formula & space group & case & method & result \\
\hline
titanium niobium nitride (Ti$_2$Nb$_4$N$_3$) & Cm & - & PET-OMAD-S (machine-learned potential) & lowest optical phonon at the zone centre (negative if imaginary) 128.1 cm⁻¹ \\
MgY$_2$SiO$_6$ & R$\bar{3}$ & - & PBEsol & lowest optical phonon at the zone centre (negative if imaginary) 86.47 cm⁻¹; mean electronic relative permittivity 4.245; long-wavelength refractive index (mean over directions) 2.060; birefringence (extraordinary less ordinary index) -0.044 \\
CN$_6$O & Pnma & under 2 GPa & HSE06+D3(BJ) & lowest optical phonon at the zone centre (negative if imaginary) 30.94 cm⁻¹ \\
TeO$_3$ & Pnnm & - & r2SCAN+D3(BJ) & lowest optical phonon at the zone centre (negative if imaginary) 78.74 cm⁻¹ \\